Simulation summary

Calculations on trigonal LiAgTc2O8 (P-3m1) with r2SCAN shifted to the HSE06 gap yield a refractive index extrapolated to infinite wavelength of 2.10, an electronic contribution to the dielectric constant of 4.41, a refractive index n (λ = 589 nm) of 2.19, a long-wavelength birefringence of 0.108, a Δn(589 nm) of 0.153 and an Abbe number Vd of 15. Calculations on rhombohedral Hg3S2Se (R3m) with GGA-PBEsol yield a min. optical phonon freq. at Γ (imag. as negative) of 20.69 cm^-1. With r2SCAN+rVV10, we obtain for triclinic Cs2MgHgI6 (P1) an EFG tensor eigenvalue Vzz for Mg of 1.01 ×10²¹ V/m², an EFG asymmetry (Mg) of 0.85, a Mg NQCC (absolute value) of 4.85 MHz and a position of the highest-frequency peak in the magnesium NQR spectrum of 1.32 MHz. With r²SCAN, we obtain for triclinic Na2Mg(SeO4)2·2H2O (P-1) a stiffness coefficient c11 of 104 GPa, a stiffness coefficient c12 of 27.6 GPa, a stiffness coefficient c13 of 19.7 GPa, a stiffness coefficient c22 of 81.7 GPa, a stiffness coefficient c23 of 29.1 GPa and a stiffness coefficient c33 of 81.3 GPa.